Simulation summary

[LDA] Be2Mg2SeTe3 in P-4m2, No. 115: Voigt–Reuss–Hill shear modulus = 19.49 GPa, polycrystalline Young's modulus (Hill) = 52.05 GPa, elastic stiffness coefficient c11 = 88.66 GPa, elastic stiffness coefficient c12 = 22.84 GPa, elastic stiffness coefficient c13 = 41.92 GPa
[PET-OMAD-S (machine-learned potential)] stannite-type Cu2HgGeTe4: Voigt–Reuss–Hill shear modulus = 18.14 GPa, polycrystalline Young's modulus (Hill) = 48.69 GPa, elastic stiffness coefficient c11 = 67.19 GPa, elastic stiffness coefficient c12 = 44.99 GPa, elastic stiffness coefficient c13 = 43.80 GPa, elastic stiffness coefficient c33 = 63.50 GPa
[PET-OMAD-S (machine-learned potential)] ordered InP0.25As0.75 in I-42m, No. 121: Voigt–Reuss–Hill shear modulus = 26.89 GPa, polycrystalline Young's modulus (Hill) = 69.45 GPa, elastic stiffness coefficient c11 = 78.38 GPa, elastic stiffness coefficient c12 = 44.10 GPa, elastic stiffness coefficient c13 = 44.00 GPa, elastic stiffness coefficient c33 = 78.13 GPa
[PET-OMAD-S+D3(BJ) (machine-learned potential)] Ba2GeBi2 in C2/m: Voigt–Reuss–Hill shear modulus = 15.08 GPa, polycrystalline Young's modulus (Hill) = 39.26 GPa, Poisson's ratio νH in the Hill approximation = 0.301, longitudinal sound speed in the polycrystalline material = 2.659 km/s, transverse sound velocity vt of the polycrystalline aggregate = 1.418 km/s, θD from the mean sound velocity = 145.8 K
[PET-OMat-S (machine-learned potential)] La2CoNiCu2Si4 in P4mm, No. 99, superlattice, 1/1 stacking: Voigt–Reuss–Hill shear modulus = 57.44 GPa, polycrystalline Young's modulus (Hill) = 147.2 GPa, maximum zone-centre phonon frequency ω_max of the modelled cell = 315.4 cm^-1, Poisson's ratio νH in the Hill approximation = 0.282, longitudinal sound speed in the polycrystalline material = 5.453 km/s, transverse sound velocity vt of the polycrystalline aggregate = 3.007 km/s
[PET-OMat-S (machine-learned potential)] Co2PdNi2 in C2/m, No. 12: Voigt–Reuss–Hill shear modulus = 81.44 GPa, polycrystalline Young's modulus (Hill) = 212.1 GPa, Poisson's ratio νH in the Hill approximation = 0.302, longitudinal sound speed in the polycrystalline material = 5.466 km/s, transverse sound velocity vt of the polycrystalline aggregate = 2.911 km/s, θD from the mean sound velocity = 425.2 K
[MACE-MPA-0 (machine-learned potential)] Co3P2O8 in P-1, No. 2: Voigt–Reuss–Hill shear modulus = 29.46 GPa, polycrystalline Young's modulus (Hill) = 77.58 GPa, Poisson's ratio νH in the Hill approximation = 0.317, longitudinal sound speed in the polycrystalline material = 5.274 km/s, transverse sound velocity vt of the polycrystalline aggregate = 2.733 km/s, θD from the mean sound velocity = 399.2 K
[SevenNet-0 (machine-learned potential)] Co2NiCu3 in P3m1, No. 156: Voigt–Reuss–Hill shear modulus = 44.05 GPa, polycrystalline Young's modulus (Hill) = 121.1 GPa, elastic stiffness coefficient c11 = 246.5 GPa, elastic stiffness coefficient c12 = 154.4 GPa, elastic stiffness coefficient c13 = 99.79 GPa, elastic stiffness coefficient c33 = 254.0 GPa
[PET-OMAD-S (machine-learned potential)] In5NAs3Sb in R3m, No. 160: Voigt–Reuss–Hill shear modulus = 18.35 GPa, polycrystalline Young's modulus (Hill) = 49.56 GPa, elastic stiffness coefficient c11 = 77.96 GPa, elastic stiffness coefficient c12 = 43.96 GPa, elastic stiffness coefficient c13 = 36.46 GPa, elastic stiffness coefficient c33 = 109.9 GPa
[PET-OMat-S (machine-learned potential)] ZrTa3Zn2 in Fmm2, No. 42: Voigt–Reuss–Hill shear modulus = 65.45 GPa, polycrystalline Young's modulus (Hill) = 172.1 GPa, Poisson's ratio νH in the Hill approximation = 0.314, longitudinal sound speed in the polycrystalline material = 4.481 km/s, transverse sound velocity vt of the polycrystalline aggregate = 2.332 km/s, θD from the mean sound velocity = 298.7 K
[PBEsol] CdGa2 in I4/mmm, No. 139: Voigt–Reuss–Hill shear modulus = 9.19 GPa, polycrystalline Young's modulus (Hill) = 26.19 GPa, elastic stiffness coefficient c11 = 66.20 GPa, elastic stiffness coefficient c12 = 55.72 GPa, elastic stiffness coefficient c13 = 50.09 GPa, elastic stiffness coefficient c33 = 81.82 GPa
[MACE-MPA-0 (machine-learned potential)] Ba2ZrTiS6 in Fm-3m, No. 225: Voigt–Reuss–Hill shear modulus = 33.35 GPa, polycrystalline Young's modulus (Hill) = 85.08 GPa, elastic stiffness coefficient c11 = 116.9 GPa, elastic stiffness coefficient c12 = 36.29 GPa, elastic stiffness coefficient c44 = 29.39 GPa, Poisson's ratio νH in the Hill approximation = 0.276